Computed values

vdW-DF-cx predicts that NaCuC₂ (sodium copper carbide) (P4/mmm, tetragonal) (-1% biaxial strain parallel to (110)) has a strain-induced change in total energy of 2.818 meV/atom and a direction-averaged in-plane stress σ_ip (positive for tension) of -2.594 GPa.
r²SCAN+U gives ilmenite TiFeO₃ (R-3, rhombohedral) a calculated band gap E_g of 1.99 eV.
r²SCAN+rVV10 predicts that Na₂Pu₂TiSe₆ (sodium plutonium titanium selenide) (C2/m, monoclinic) has a Pu 6d projected DOS at the Fermi level (states/eV per Pu atom) of 0.011, a Pu 5f projected DOS at the Fermi level (states/eV per Pu atom) of 0.061, a Ti 3d projected DOS at the Fermi level (states/eV per Ti atom) of 0.19 and a Se 4p projected DOS at the Fermi level (states/eV per Se atom) of 0.010.
HSE06 gives Cu10Co4MnSn5S20 (I-4) a calculated E_gap with SO coupling of 1.64 eV.